ScMnCo4 (F-43m) (on the lattice of YMnCo4) was studied in GGA-PBEsol, where its lowest zone-center optical phonon frequency (negative if imaginary) equals 137.1 cm^-1. CdZn3Pb2O8 (R-3m) was studied in GGA-PBEsol, where its compression modulus equals 142 GPa. La2MgZn3In4 (P-4m2) was studied in r²SCAN, where its Im ε_inter at ħω = 0.5 eV equals 36, its Im ε_inter at ħω = 0.75 eV equals 35, its Im ε_inter at ħω = 1 eV equals 33, its Im ε_inter at ħω = 1.25 eV equals 32, its Im ε_inter at ħω = 1.5 eV equals 28 and its Im ε_inter at ħω = 2 eV equals 22. Within HSE, Y3Au2Ga(110) (P4/mmm) (7.5 Å film) is found to have a WF of 3.49 eV. Cu4In3AlSe8 (P1) was studied in r²SCAN + spin-orbit coupling (remark: The undoped crystal's own electrons and holes change the coefficient by 10 μV/K or more up to 10¹⁹ per cm³ at 600 K and up to 10²⁰ at 900 K, and the second set's often at heavier doping and lower temperature too. Those values, of which some even have their sign reversed, hang on the gap, and on giving electrons and holes the same relaxation time. r2SCAN usually makes a gap too narrow. HSE06 gives these bands a gap of 1.01 eV), where its σ/τ at zero doping and T = 300 K equals 0.0046 ×10¹⁸ per Ω m s, its σ/τ at zero doping and T = 600 K equals 0.23 ×10¹⁸ per Ω m s and its σ/τ at zero doping and T = 900 K equals 1.0 ×10¹⁸ per Ω m s. ScCuAl (Imma) was studied in r²SCAN, where its compression modulus equals 106 GPa. Within PBEsol + spin-orbit coupling, SrCuSn2 (Cmcm) is found to have an electron–phonon coupling constant λ of 0.52, a Σλ_ν/λ for the three lowest phonon branches (ν = 1–3) of 49 %, a superconducting critical temperature T_c of 0.60 K, a T_c^aniso of 0.87 K, a Tc (McMillan) of 0.71 K and an Allen-Dynes superconducting critical temperature of 0.73 K. Within r²SCAN, Tm4Rh7Ge6 (Im-3m) is found to have a DOS at the Fermi level of 0.47 per eV per atom.